AM05 predicts that W3Ta8Mo (Immm, no. 71) (remark: doubtful: it includes the strain energy of another functional's geometry) has an excess enthalpy over a mechanical mixture of Fm-3m WMo3 and Fm-3m WTa3 of -41.21 meV/atom.